Calculated properties

formula & space group & case & theory & remark & result \\
\hline
AgS2 & C2/m & at T = 600 K & r2SCAN+rVV10 & - & lattice thermal conductivity 1.5 W/(m·K); lattice thermal conductivity κ_pure of isotopically pure material 1.5 W/(m·K); κ_L at 100 nm grain size 1.3 W/(m·K); lattice thermal diffusivity 0.76 mm²/s; volumetric specific heat at constant volume 1.93 MJ/(m³ K); C_v-weighted anharmonic phonon linewidth as % of frequency 6.5 \\
Ag2Ba2AsP & P-6m2 & at T = 300 K & r2SCAN+rVV10 & - & lattice thermal conductivity 3.1 W/(m·K); lattice thermal conductivity κ_pure of isotopically pure material 3.1 W/(m·K); κ_L at 100 nm grain size 2.3 W/(m·K); lattice thermal diffusivity 2.0 mm²/s; volumetric specific heat at constant volume 1.51 MJ/(m³ K); C_v-weighted anharmonic phonon linewidth as % of frequency 1.6 \\
MnCo2Se4 & C2/m & at T = 300 K & r2SCAN meta-GGA & metallic, and in good metals electrons carry most of the heat; the lattice part leaves out scattering by electrons, so may be too high & κ_ph ∥ a 2.8 W/(m·K); κ_L along b 5.9 W/(m·K); κ_L,c 4.2 W/(m·K) \\
FeInF6 & R-3 & at 600 K & r2SCAN+U & - & lattice thermal conductivity 2.6 W/(m·K); lattice thermal conductivity κ_pure of isotopically pure material 2.6 W/(m·K); κ_L at 100 nm grain size 2.3 W/(m·K); lattice thermal diffusivity 0.89 mm²/s; volumetric specific heat at constant volume 2.90 MJ/(m³ K); C_v-weighted anharmonic phonon linewidth as % of frequency 7.6 \\
Ba3SeS2 & P-3m1 & at T = 300 K & r2SCAN+rVV10 & - & κ_ph ∥ a 4.7 W/(m·K); κ_L along b 4.7 W/(m·K); κ_L,c 5.2 W/(m·K) \\
CrCuGeS4 & Imma & at T = 300 K & r2SCAN meta-GGA & - & lattice thermal conductivity 9.1 W/(m·K); lattice thermal conductivity κ_pure of isotopically pure material 9.2 W/(m·K); κ_L at 100 nm grain size 4.1 W/(m·K); lattice thermal diffusivity 4.3 mm²/s; volumetric specific heat at constant volume 2.11 MJ/(m³ K); C_v-weighted anharmonic phonon linewidth as % of frequency 1.4 \\
SRO (SrRuO3) & P2_1/m & at T = 600 K & r2SCAN meta-GGA & - & κ_ph ∥ a 2.1 W/(m·K); κ_L along b 6.9 W/(m·K); κ_L,c 2.7 W/(m·K) \\
HfNF & P2_1/c & at T = 600 K & r2SCAN meta-GGA & - & κ_ph ∥ a 1.8 W/(m·K); κ_L along b 3.9 W/(m·K); κ_L,c 4.9 W/(m·K) \\
InMgF5 & C2/c & at T = 300 K & r2SCAN meta-GGA & - & κ_ph ∥ a 3.9 W/(m·K); κ_L along b 2.3 W/(m·K); κ_L,c 2.6 W/(m·K) \\
MgB9N & R-3m & at T = 600 K & r2SCAN meta-GGA & - & lattice thermal conductivity 7.0 W/(m·K); lattice thermal conductivity κ_pure of isotopically pure material 7.8 W/(m·K); κ_L at 100 nm grain size 5.9 W/(m·K); lattice thermal diffusivity 1.7 mm²/s; volumetric specific heat at constant volume 4.13 MJ/(m³ K); C_v-weighted anharmonic phonon linewidth as % of frequency 2.0 \\
K4MnMo4O15 & P-3 & at 300 K & r2SCAN+U & - & lattice thermal conductivity 0.93 W/(m·K); lattice thermal conductivity κ_pure of isotopically pure material 0.93 W/(m·K); κ_L at 100 nm grain size 0.85 W/(m·K); lattice thermal diffusivity 0.46 mm²/s; volumetric specific heat at constant volume 2.03 MJ/(m³ K); C_v-weighted anharmonic phonon linewidth as % of frequency 4.3 \\
MnSb2O4 & P4_2/mbc & at T = 300 K & r2SCAN+U & - & κ_ph ∥ a 2.4 W/(m·K); κ_L along b 2.4 W/(m·K); κ_L,c 3.6 W/(m·K) \\
Sc2BaS4 & Cmcm & at T = 600 K & r2SCAN meta-GGA & - & lattice thermal conductivity 1.6 W/(m·K); lattice thermal conductivity κ_pure of isotopically pure material 1.6 W/(m·K); κ_L at 100 nm grain size 1.3 W/(m·K); lattice thermal diffusivity 0.88 mm²/s; volumetric specific heat at constant volume 1.77 MJ/(m³ K); C_v-weighted anharmonic phonon linewidth as % of frequency 4.6 \\
CrSnO2 & P63/mmc & at 600 K & r2SCAN+U & metallic, and in good metals electrons carry most of the heat; the lattice part leaves out scattering by electrons, so may be too high & κ_ph ∥ a 14 W/(m·K); κ_L along b 14 W/(m·K); κ_L,c 6.1 W/(m·K) \\
Sr2CuO2I2 & I4/mmm & at 600 K & r2SCAN+rVV10 & - & κ_ph ∥ a 2.3 W/(m·K); κ_L along b 2.3 W/(m·K); κ_L,c 0.38 W/(m·K) \\
Zr3O3N2 & Cmc2_1 & at T = 600 K & r2SCAN meta-GGA & - & κ_ph ∥ a 5.4 W/(m·K); κ_L along b 4.0 W/(m·K); κ_L,c 5.0 W/(m·K) \\